{"compound": "Y8Se", "space_group": "P-62m", "method": "r²SCAN", "number of interstitial electrons per formula unit": 0.38}
{"compound": "ordered Na0.5Li1.5PaTe3", "space_group": "C2/m, no. 12", "method": "r2SCAN+rVV10 shifted to the HSE06 gap", "refractive index at 9° from [001] at a wavelength of 589 nm": 2.85, "real part of the refractive index at 589 nm with the electric field 26° off the a axis": 3.01, "index of refraction at 16° to the b-axis for a wavelength of 589 nm": 3.03}
{"compound": "zinc-blende CdS", "space_group": "F-43m", "system": "interstitial Cd, in the growth that favours it most", "method": "r2SCAN with HSE06 band edges", "remark": "further charges may be stable", "formation energy at the VBM for charge state +2 [eV]": -1.51, "formation energy at the VBM for charge state +1 [eV]": 0.49, "formation energy at the VBM for charge state 0 [eV]": 2.57}
{"compound": "MoTeSe on MoSeTe", "method": "r2SCAN+rVV10", "areal binding energy [meV/Å^2]": 17.64, "interlayer distance [Å]": 3.70, "interface dipole [eV]": 0.136}
{"compound": "ordered Hf0.2Ti0.8Fe", "space_group": "P4/mmm, no. 123", "method": "r²SCAN", "elastic constant C11 [GPa]": 407, "elastic constant C12 [GPa]": 90.6, "elastic constant C13 [GPa]": 97.4, "elastic constant C33 [GPa]": 411, "elastic constant C44 [GPa]": 88.0, "elastic constant C66 [GPa]": 88.9}
{"compound": "GaIn2TeSe2", "space_group": "P3m1, no. 156", "system": "+0.8% uniaxial strain parallel to [11-20]", "method": "PET-OMAD-S+D3(BJ) (machine-learned potential)", "lowest optical-branch frequency at the BZ center (negative for an imaginary mode) [cm^-1]": 11.40}
{"compound": "w-BN", "space_group": "P6_3mc, no. 186", "system": "+3.38% [1-100]/[11-20] shear strain", "method": "optPBE-vdW", "lowest optical-branch frequency at the BZ center (negative for an imaginary mode) [cm^-1]": 472.0}
{"compound": "cotunnite-type SnCl2", "experiment": "formation enthalpy = -325 kJ/mol (298 K)", "method": "PBE0", "ΔHf [eV/atom]": -1.03}
{"compound": "CsSrLaBr6", "space_group": "P-31c", "method": "r2SCAN+rVV10", "occupied Br 4p band center relative to the valence band maximum [eV]": -0.73}
{"compound": "AuPd9Sb2", "space_group": "P4/mmm, no. 123", "method": "r²SCAN", "unscreened Drude plasma energy [eV]": 2.74, "minimum principal-axis bare plasma energy ħω_p,min [eV]": 2.30, "localized surface plasmon resonance quality factor −ε1/ε2 at 633 nm": 0.31, "solar absorptance at zero transmittance [%]": 34, "fraction of daylight transmitted by a 10-nm-thick film [%]": 18, "energy width ΔE of the hyperbolic window [eV]": 0.00}
{"compound": "Zr2TiWS8", "space_group": "C2/m, no. 12", "method": "PBEsol+DMFT", "long-time d-shell moment in the paramagnet (maximum over sites) [μ_B]": 0.082, "maximum instantaneous local moment of a d shell [μ_B]": 1.472, "ratio of the quasiparticle effective mass to the band mass": 1.026}
{"compound": "ordered RbSe0.5S0.5", "space_group": "Cmcm, no. 63", "method": "HSE06", "theoretical min. direct gap [eV]": 2.04, "bandgap calculated with spin–orbit coupling (SOC) [eV]": 2.04}
{"compound": "Co2CaSi4O12", "space_group": "C2, no. 5", "method": "HSE06", "theoretical band gap [eV]": 2.84}
{"compound": "Ge7Si3", "space_group": "R3m", "system": "+2.4% biaxial strain in the (11-20) plane, other dimensions held", "method": "r²SCAN", "mean distance to the closest neighbouring atom [Å]": 2.440, "d_min(Ge–first shell) [Å]": 2.442, "largest Ge–ligand distance in the first coordination shell [Å]": 2.512}
{"compound": "Mn2B2Si", "space_group": "Cmmm, no. 65", "system": "(001) in-plane biaxial strain of -2.4%", "method": "HSE06", "mean atomic volume [Å³ per atom]": 7.9}
{"compound": "TaBaO2", "space_group": "C2/m, no. 12", "method": "OFR2", "ΔHf [eV/atom]": -1.90}
{"compound": "Fm-3m SrO(100) on I4/m CsAgO(110)", "method": "r2SCAN+rVV10 with HSE06 band edges", "VBO (SrO relative to CsAgO) [eV]": 0.175, "CBO (SrO relative to CsAgO) [eV]": 2.22}
{"compound": "HfNCl", "space_group": "R-3m", "method": "r2SCAN+rVV10", "me* in the ab plane [mₑ]": 0.60}
{"compound": "CuIrSr2", "space_group": "R3m, no. 160", "method": "r²SCAN", "electronic density of states near the Fermi level (within about 0.2 eV) [states/eV per atom]": 0.561, "mean magnitude of the group velocity on the Fermi surface [10⁵ m/s]": 2.618, "isotropic shear modulus μ (Hill approximation) [GPa]": 12.64, "Hill-averaged Young's modulus [GPa]": 33.20, "elastic constant C11 [GPa]": 85.95, "elastic constant C12 [GPa]": 32.90}
{"compound": "PaScI6", "space_group": "C2/m, no. 12", "method": "HSE06", "theoretical band gap [eV]": 0.97}
{"compound": "Np3YRb4O12", "space_group": "Im-3m, no. 229", "method": "r²SCAN", "ΔHf [eV/atom]": -2.97}
{"compound": "Ge3P4", "space_group": "P-43m", "system": "temperature: 300", "method": "HSE06", "component of the lattice thermal conductivity tensor along c at 300 K (DFT-HSE06, BTE) [W m-1 K-1]": 24.67}
{"compound": "Sn3Zr2S4Se6", "space_group": "P3m1, no. 156", "method": "r2SCAN+D3(BJ)", "ΔHf [eV/atom]": -0.98}
{"compound": "ZrCuYS4", "space_group": "Imma, no. 74", "method": "r²SCAN", "rms atomic displacement of yttrium per Cartesian direction at 298 K [Å]": 0.094, "rms atomic displacement of copper per Cartesian direction at 298 K [Å]": 0.119, "rms atomic displacement of zirconium per Cartesian direction at 298 K [Å]": 0.088, "rms atomic displacement of sulfur per Cartesian direction at 298 K [Å]": 0.089}